Computed values

Q: What does DFT-PBEsol give for MgIrAgIn in F4̄3m, No. 216?
A: The density of states within about 0.4 eV of the Fermi level is 0.386 states/eV per atom.

Q: What does OFR2 give for the Sn_Pd defect in Pd₂In₃ in P3̄m1, No. 164 (with 16.7% tin)?
A: The density of states within about 0.4 eV of the Fermi level is 0.364 states/eV per atom.

Q: What does r²SCAN-L give for In₆N₂P₂SbAs in P1, No. 1?
A: The density of states within about 0.4 eV of the Fermi level is 0.068 states/eV per atom.

Task: estimate the HISS result for Ce substituting for La in LaPd7 in Fm-3m (1 in 4).
Answer: density of states within about 0.4 eV of the Fermi level 0.506 states/eV per atom

Task: estimate the r²SCAN+SOC result for PtAlIn in P4/nmm, No. 129 (m/n superlattice, m = 1, n = 1).
Answer: density of states within about 0.4 eV of the Fermi level 0.367 states/eV per atom

Task: estimate the DFT (r2SCAN) result for the V_O[0] defect (site 6 of 8) in CaLa₃Ti₄O₁₂ in Pm, No. 6 (cell size N_atoms = 40).
Answer: density of states within about 0.4 eV of the Fermi level 0.408 states/eV per atom

Q: What does GFN1-xTB (tight binding) give for the Ga_Si defect (site 4 of 5) in MoSi₅C₆ in P3m1, No. 156 (1-in-20 replacement)?
A: The density of states within about 0.4 eV of the Fermi level is 0.206 states/eV per atom.

Task: estimate the DFT (r2SCAN) result for the As_Ge defect in SrRu₂Ge₂ in I4/mmm, No. 139 (1-in-10 replacement).
Answer: density of states within about 0.4 eV of the Fermi level 0.466 states/eV per atom

Task: estimate the TASK result for PdAu12Ag3 in P4/mmm.
Answer: density of states within about 0.4 eV of the Fermi level 0.274 states/eV per atom

Q: What does DFT (r2SCAN) give for Cr₃Fe₃N₂ in P321, No. 150 (m/n superlattice, m = 1, n = 1)?
A: The density of states within about 0.4 eV of the Fermi level is 0.786 states/eV per atom, the spin polarisation near the Fermi level is 8.73 % and the largest spin moment on one atom is 2.828 μB.

Task: estimate the HSE12s result for a neutral O vacancy (site 2 of 2) in La2IrRhP2O2 in P-4m2 (32-atom cell).
Answer: density of states within about 0.4 eV of the Fermi level 0.349 states/eV per atom

Task: estimate the rVV10 result for TiNbB₄ in Pmma, No. 51 (m/n superlattice, m = 2, n = 2).
Answer: density of states within about 0.4 eV of the Fermi level 0.279 states/eV per atom